First-principles data

monoclinic HgAs₂S₄ [No. 12]; r²SCAN+rVV10; average Bader charge of Hg: 0.57 e; average Bader charge of As: 0.92 e; average Bader charge of S: -0.60 e
monoclinic RuO₂ [No. 11]; r2SCAN; density: 6.27 g/cm^3; cohesive energy per atom: 4.97 eV/atom; vs experiment: RuO2 (P42/mnm): density = 7.05 g/cm³, cohesive energy = 5.02 eV per atom (heats of formation)
chalcopyrite ZnSnAs2 [I-42d]; vdW-DF2; min. optical phonon freq. at Γ (imag. as negative): 54.38 cm⁻¹
orthorhombic HfZr₆In [No. 65], Cmmm-ordered; r2SCAN; formation energy from the elements: -0.1 eV/atom
RbIO4 [I41/a], F on O's site; DD-RSH-CAM; (+1/-1) charge transition level above the VBM: 4.61 eV; (+1/-1) charge transition level below the CBM: 3.16 eV
triclinic As₂OSeS [No. 1], (010) plane strained biaxially by -2.4%; LDA (remark: doubtful: it relaxed to a cell whose proportions differ from the given one's by over 8%); average of the two in-plane principal stresses (tension taken as positive): -0.783 GPa
orthorhombic BaCaSn₂O₆ [No. 31]; r2SCAN; low-frequency dielectric constant: 17
NaYW2O8 [I-4], on the lattice of NaBiW2O8; PBEsol; calculated lowest direct bandgap: 3.853 eV
Y3Cu4Ge2Si2 [Immm]; r2SCAN; formation energy from the elements: -0.7 eV/atom
C9H13ClNO2P [P-1]; r²SCAN+rVV10; calculated Eg: 4.4 eV
triclinic LiV₄O₁₀ [No. 1]; HSE06; largest absolute integrated magnetization in any V atomic sphere: 0.68 μB
Am2O(PO4)2 [Cmce]; r2SCAN; distance to the convex hull: 47 meV atom⁻¹; cohesive energy per atom: 5.56 eV/atom; density: 5.84 g/cm^3; energy of formation including the spin-orbit interaction: -2.786 eV/atom
hexagonal ZrS₂ [No. 186], (0001) plane strained biaxially by -3%; rev-vdW-DF2; min. optical phonon freq. at Γ (imag. as negative): 23.02 cm⁻¹
monoclinic La₃Al₂Si₄ [No. 12]; r2SCAN; ħω_p (intraband, unscreened): 3.88 eV; minimum Drude plasma frequency over polarization directions: 3.21 eV; first (lowest) plasmon energy: 13.89 eV; Q_LSP (−ε′/ε″) at 633 nm: 0.41; αs (opaque sample): 41 %; daylight transmittance of a 10 nm film: 36 %
Aea2 Si2CN4(100) on Pm-3m CsPbF3(100), fit 2; r²SCAN+rVV10; interfacial work of separation: 1.07 J m⁻²; shortest distance across the interface: 1.63 Å; interfacial dipole: 2.36 eV
LaZnSi [P63/mmc]; r²SCAN+D4; formation energy from the elements: -0.7 eV/atom
monoclinic Be₂PH [No. 6]; r2SCAN; hole mass 5° off [101]: 0.38 m_e; mh* along b: 0.58 m_e; hole mass 9° off [101̄]: 1.5 m_e
tetragonal LiGeBS₄ [No. 82]; r²SCAN shifted to the HSE06 gap; n(E ⊥ c) at 589 nm: 2.40; refractive index along the c axis at 589 nm: 2.38
monoclinic YAuS₂ [No. 15]; r²SCAN+rVV10; Au–S nearest-neighbor distance: 2.29 Å; Y–S nearest-neighbor distance: 2.72 Å
orthorhombic Hf₂N₂S [No. 71], negative charge carriers (e⁻); r²SCAN + spin-orbit coupling; peak relaxation-time-normalized power factor at 300 K with S at least 100 μV K⁻¹ in absolute value: 9.5 ×10¹⁰ W/(m K² s)
monoclinic Sr₃La₄O₉(201) surface [No. 9], terminated by La over 2 O and LaO, from the bulk band edges; r2SCAN; conduction band minimum below the vacuum level: -0.4 eV
monoclinic HfO₂ [No. 14], pair made of a La-for-Hf substitution and a Ta-for-Hf substitution; PBE0; binding energy (La_Hf⁰ + Ta_Hf⁺¹ ⇌ (La_Hf–Ta_Hf)⁺¹, positive means attraction): 0.19 eV; binding energy (La_Hf⁻¹ + Ta_Hf⁺¹ ⇌ (La_Hf–Ta_Hf)⁰, positive means attraction): 0.34 eV; binding energy (La_Hf⁻¹ + Ta_Hf⁰ ⇌ (La_Hf–Ta_Hf)⁻¹, positive means attraction): 0.14 eV; binding energy (La_Hf⁻¹ + Ta_Hf⁻¹ ⇌ (La_Hf–Ta_Hf)⁻², positive means attraction): -0.05 eV
orthorhombic CaAgF₃(010) surface [No. 62], terminated by F over Ca, from the bulk band edges; HSE06; conduction band minimum below the vacuum level: 2.6 eV
triclinic VO(SO₄)·6H₂O [No. 2]; r²SCAN+U+rVV10; fully spin-polarised energy range at the top of the valence band: 1.28 eV; opposite-spin conduction band edge above the CBM: 0.75 eV
rhombohedral Mg₈PbBi₆ [No. 148]; r²SCAN+rVV10; Mg–Bi nearest-neighbor distance: 2.91 Å; Pb–Bi nearest-neighbor distance: 3.31 Å
monoclinic RbAgZrTe₃ [No. 11]; r²SCAN+rVV10; Te 5s orbital occupancy per atom: 1.8; DOS-weighted average of E − E_VBM over occupied Te 5s states: -11.09 eV; Te 5p orbital occupancy per atom: 4.7; DOS-weighted average of E − E_VBM over occupied Te 5p states: -2.54 eV
paraelectric LiNbO₃, wavelength: 193; HSE06 with independent particles, at long wavelengths; independent-particle refractive index n(λ → ∞) from the HSE06 band structure: 2.19; static birefringence Δn (HSE06, IPA): 0.057; vs experiment: LiNbO3 (R3c): refractive index = 2.29 (at 633 nm, zero field), size of the birefringence = 0.0898 (single crystal, at 650 nm)
rutile SnO₂, pair made of an Al-for-Sn substitution and a N-for-O substitution; HSE06 (remark: N_O(+5) can rearrange into a lower defect; N_O(+5) may not be converged; the host may rearrange around N_O(+5)); binding energy (Fermi level at the valence band maximum, positive means attraction): 3.90 eV
tetragonal La₂NiRhBi₄ [No. 115]; r²SCAN+rVV10; Vzz at the La nucleus: -3.55 ×10²¹ V/m²; η of the EFG at La: 0.55; La quadrupolar coupling constant CQ (absolute value): 17.7 MHz; position of the highest-frequency peak in the lanthanum NQR spectrum: 3.67 MHz; Vzz at the Ni nucleus: 2.02 ×10²¹ V/m²; η of the EFG at Ni: 0.00
rhombohedral As₈Te₃ [No. 166], under 2 GPa; LDA (remark: doubtful: the k-mesh, or the interpolation on it, may be too coarse); mean density of states in a window of roughly ±0.4 eV centred on EF: 0.205 states/eV per atom
triclinic C₂₄H₁₆Cl₂CuN₂O₄ [No. 2]; r²SCAN+rVV10; distance to the convex hull: 274 meV atom⁻¹; cohesive energy per atom: 5.27 eV/atom; density: 1.70 g/cm^3
monoclinic K₂PbMgCl₆ [No. 14]; r²SCAN+rVV10; distance to the convex hull: 27 meV atom⁻¹; cohesive energy per atom: 3.49 eV/atom; density: 3.20 g/cm^3; energy of formation including the spin-orbit interaction: -1.992 eV/atom